* HfAuAl (space group F4̄3m): r2SCAN meta-GGA CV at 50 K 21.9 J/(mol K), CV at 100 K 46.5 J/(mol K), CV at 200 K 64.8 J/(mol K), CV at 298 K 69.9 J/(mol K), CV at 600 K 73.5 J/(mol K), CV at 1000 K 74.4 J/(mol K)
* a-Ge–Te–Se (40 at.% Ge, 45 at.% Te and 15 at.% Se): r2SCAN+rVV10 (remark: a learned potential made the glass) S_vib at T = 300 K 5.41 k_B per atom, zero point energy EZP 22.1 meV atom⁻¹